r2SCAN+SOC predicts that Co₅Ga₇Zr (Imm2) has a spin magnetisation of 0.43 T.

r2SCAN+SOC predicts that Fe₆V₅Zn (Immm) has a spin magnetisation of 0.48 T.